Calculated properties

With LDA, we obtain for cubic K3 Li5 S4 (P4̄3m, no. 215) a conventional cell volume of 257.9 Å³ and a number of formula units Z of 1.

With r2SCAN, we obtain for cubic yttrium monophosphide (YP) (Fm3̄m, no. 225) a conventional cell volume (Z = 4) of 183.5 Å³ and a volume per atom of 22.94 Å³.

Calculations on trigonal Mo1 S3 Se1 Ti1 (P3m1, no. 156) with GFN1-xTB (tight binding) (remark: doubtful: it relaxed to a cell whose proportions differ from the given one's by over 8%) yield a conventional cell volume of 108.4 Å³ and a number of formula units Z of 1.

Calculations on monoclinic Br2 Ce1 I4 K2 (C2/m, no. 12) with r²SCAN+rVV10 yield a conventional cell volume of 722.9 Å³ and a number of atoms in the cell of 18.

With HSE06, we obtain for trigonal As2 Zn1 Zr1 (P3m1, no. 156) a conventional cell volume of 87.56 Å³ and a number of formula units Z of 1.

Calculations on Cs2AgInCl6 double perovskite (Fm-3m) with PBEsol yield a conventional cell volume of 1119 Å³ and a number of atoms in the cell of 40.

Calculations on monoclinic B12 H10 O24 Zn1 (P2₁/c, no. 14) with HSE06+D3 yield a conventional cell volume of 826.3 Å³, a number of atoms in the cell of 94 and a volume per atom of 8.790 Å³.

With r2SCAN, we obtain for tetragonal Ru1 Ta1 V1 (I4mm, no. 107) a conventional cell volume of 89.40 Å³ and a number of formula units Z of 2.

Calculations on Li4TeO5 (P-1) with r2SCAN yield a conventional cell volume of 182.2 Å³, a number of atoms in the cell of 20 and a volume per atom of 9.110 Å³.

Calculations on cubic Co1 Fe1 (Pm3̄m, no. 221) with PBEsol (remark: doubtful: the cells may differ in a second way, such as a distortion that only some of them made, so their differences needn't come from the stated change) yield a conventional cell volume of 21.85 Å³, a number of formula units Z of 1 and a volume per atom of 10.93 Å³.

With MACE-MPA-0 (machine-learned potential), we obtain for tetragonal Ag3 Ga1 Sr1 (I4mm, no. 107) (remark: doubtful: it relaxed to a cell whose proportions differ from the given one's by over 8%) a conventional cell volume of 235.6 Å³ and a number of atoms in the cell of 10.

With rev-vdW-DF2, we obtain for triclinic As1 Se2 Te1 (P1, no. 1) a conventional cell volume (Z = 2) of 238.4 Å³ and a volume per atom of 29.80 Å³.

With r2SCAN, we obtain for tetragonal Gd1 Li1 Pd2 S4 (P4₂/mmc, no. 131) a conventional cell volume of 304.5 Å³, a number of formula units Z of 2 and a volume per atom of 19.03 Å³.

With r2SCAN, we obtain for rhombohedral Al1 B2 O6 Y1 (R3̄, no. 148) a conventional cell volume (hexagonal axes, 30 atoms) of 292.2 Å³.

With r2SCAN, we obtain for monoclinic Ba1 Cu4 Sr1 Te4 (P2₁/m, no. 11) a conventional cell volume (20 atoms) of 504.8 Å³ and a volume per atom of 25.24 Å³.

Calculations on monoclinic O7 Sn1 Ti1 W1 (P2₁/c, no. 14) with r²SCAN+rVV10 yield a conventional cell volume of 460.4 Å³ and a number of formula units Z of 4.